BaLaH5 (I4_1md) / r2SCAN meta-GGA / unit-cell volume: 405.4 Å³ / number of atoms in the cell: 28
Li5Nb6O18 (P1) / r2SCAN meta-GGA / unit-cell volume: 639.7 Å³ / number of atoms in the cell: 58
ScIn5S4 (P-3) / r2SCAN+rVV10 / unit cell volume: 1553 Å³ / number of formula units Z: 6
Cs2TlAs5S9 (P1) / r2SCAN meta-GGA / unit cell volume (Z = 1): 530.6 Å³ / volume per atom: 31.21 Å³
Mg3ZnO4 (Pm) / rigid-ion Morse (force field) / unit cell volume: 95.64 Å³ / number of formula units Z: 1 / volume per atom: 11.95 Å³
CsFeO2 (P2_13) / DFT (PBEsol) / conventional cell volume (Z = 8): 576.3 Å³
LiBr·H2O (Pmma) / r2SCAN+rVV10 / cell volume: 124.7 Å³ / number of atoms in the cell: 10
Ba3Zr2S7 (I4/mmm) / r2SCAN+rVV10 / conventional cell volume (24 atoms): 638.6 Å³ / volume per atom: 26.61 Å³
AgAu3Br3I (Cm) / HSE06 hybrid DFT / unit cell volume: 620.7 Å³ / number of atoms in the cell: 16 / volume per atom: 38.80 Å³
LaIrGe3 (I4mm) / PET-OMat-S (machine-learned potential) / unit cell volume (10 atoms): 204.1 Å³ / volume per atom: 20.41 Å³
CdAu2F8 (I4/m) / r2SCAN meta-GGA / unit cell volume (22 atoms): 328.2 Å³
ZnGaAs3 (Pnn2) / r2SCAN meta-GGA / unit cell volume (Z = 4): 464.4 Å³